Within r2SCAN meta-GGA, orthorhombic Al2GaZr2 in Fdd2, No. 43 is found to have an E above hull of 46 meV per atom, a cohesive energy (E_coh) of 4.89 eV/atom, a DOS at the Fermi level of 0.43 per eV per atom, a bare Sommerfeld coefficient of 5.00 mJ/(mol K²) and a crystal density of 5.53 g/cm^3.
Experimentally, NbGe2 (P6222) has a density of 8.295 g/cm³ (CrSi2 type, X-ray density). hexagonal NbGe2 in P6222, No. 180 was studied in r2SCAN meta-GGA, where its 300 K volume equals 16.33 Å³/atom, its density ρ at T = 300 K equals 8.07 g/cm^3, its static bulk modulus equals 153 GPa, its bulk modulus at 0 K equals 151 GPa, its bulk modulus at 300 K equals 147 GPa and its constant-pressure heat capacity at 300 K equals 72.3 J/(mol K).
LiTiO(PO4) in Pnma was studied in r2SCAN meta-GGA, where its CV,m at 50 K equals 12.0 J/(mol K), its CV,m at 100 K equals 46.4 J/(mol K), its CV,m at 200 K equals 101.6 J/(mol K), its CV,m at 298 K equals 132.8 J/(mol K), its CV,m at 600 K equals 174.4 J/(mol K) and its CV,m at 1000 K equals 189.6 J/(mol K).
monoclinic AlInCu2O4 in P2/m, No. 10 was studied in r2SCAN meta-GGA, where its average linear CTE at 300 K equals 5.227 ×10⁻⁶ K⁻¹, its Grüneisen coefficient at a temperature of 300 K equals 0.904, its Cp (300 K) equals 152.72 J/(mol K) and its S(298.15 K) equals 164.00 J/(mol K).
Within PBEsol+DMFT, monoclinic Nb2H in C2/m, No. 12 is found to have an electronic specific heat coefficient of 4.398 mJ/(mol K²).
monoclinic Ag5SbO4 in C2/m, No. 12 was studied in r2SCAN meta-GGA, where its E above hull equals 77 meV per atom, its cohesive energy (E_coh) equals 3.38 eV/atom, its DOS at the Fermi level equals 0.12 per eV per atom, its bare Sommerfeld coefficient equals 2.9 mJ/(mol K²), its crystal density equals 8.49 g/cm^3 and its formation energy per atom including spin-orbit coupling equals -0.544 eV/atom.
trigonal Al4Fe3Mn2 in P-3m1, No. 164 (at 12 GPa) was studied in PBEsol+DMFT, where its electronic specific heat coefficient equals 71.487 mJ/(mol K²).
hexagonal CuNiLa2Ge2 in P-6m2, No. 187 was studied in PBEsol+DMFT, where its electronic specific heat coefficient equals 5.730 mJ/(mol K²).
monoclinic ZnPdCa2 in P21/m, No. 11 was studied in r2SCAN meta-GGA, where its E above hull equals 1 meV per atom, its cohesive energy (E_coh) equals 2.95 eV/atom, its DOS at the Fermi level equals 0.57 per eV per atom, its bare Sommerfeld coefficient equals 5.40 mJ/(mol K²) and its crystal density equals 4.20 g/cm^3.
orthorhombic Ga2PtCa in Cmcm, No. 63 was studied in ab initio molecular dynamics (r2SCAN, at a learned potential's melting point), where its ΔH_fus (AIMD) equals 77.2 kJ/mol, its (V_liquid − V_solid)/V_solid at Tm equals 7.3 %, its V_solid at the calculated melting point Tm (ab initio MD) equals 20.40 Å³/atom, its density ρ in the molten state at the predicted melting temperature (ab initio MD) equals 7.11 g/cm^3, its atom-averaged self-diffusivity of the melt at the predicted melting point from first-principles molecular dynamics equals 0.7 10⁻⁵ cm²/s and its electronic density of states at the Fermi energy, N(EF), in the molten state at the predicted melting temperature (ab initio MD) equals 0.42 per eV and atom.
Within PBEsol+DMFT, orthorhombic Cu2NiCo2La in Cccm, No. 66 is found to have an electronic specific heat coefficient of 63.72 mJ/(mol K²).
In the lab, InN (hexagonal, P63mc) shows a standard entropy of 43.5 J/(mol K) (298 K). In the lab, InN (wurtzite, P63mc) shows a linear thermal expansion coefficient of 3.8 10⁻⁶/K (298 K) and a heat capacity of 41.87 J/(mol K) (300 K). cubic InN was studied in r2SCAN meta-GGA, where its average linear CTE at 300 K equals 3.767 ×10⁻⁶ K⁻¹, its Grüneisen coefficient at a temperature of 300 K equals 0.764, its Cp (300 K) equals 39.02 J/(mol K) and its S(298.15 K) equals 44.96 J/(mol K).